First-principles data

crystal, symmetry, case, method, remark, result
trigonal CuSrO₆I, P3̄1c, -3% (0001) biaxial strain, r²SCAN, "doubtful: the average over energy may be far from the value at the Fermi level itself, and can even change the other way", N(E) within ~0.4 eV of E_F 0.556 states/eV per atom
monoclinic Pu₂CsF₆, C2/m, -, r²SCAN, -, minimum plutonium–fluorine bond distance d_min 2.36 Å; minimum cesium–fluorine bond distance d_min 3.02 Å
GaO, Immm, at 300 K, r²SCAN, -, a-axis lattice thermal conductivity of a single 100 nm grain 8.2 W/m·K; κ_L along b in a single 100 nm grain 8.2 W/m·K; phonon thermal conductivity in the c direction inside one 100 nm grain 6.3 W/m·K
trigonal CoTlSbCl₆, P312, -, r²SCAN+U+rVV10, -, atomic volume 29.1 Å³ per atom